Q: What does PBEsol+DMFT at 600 K with a fixed double counting give for Ti6Mn9Ga2Si in P-3m1 (double counting: fixed, bands: pbesol, kelvin: 600)?
A: The share of the density of states projected onto magnetic ions at the poorer gap edge in dynamical mean-field theory (0 if there is no gap or a wide band sets it) is 0.00 % and the electronic heat capacity coefficient by DMFT is 104 mJ/(mol K²).

Q: What does PBEsol+DMFT give for Pd2Au in I4/mmm?
A: The electronic specific-heat coefficient γ is 9.423 mJ/(mol K²).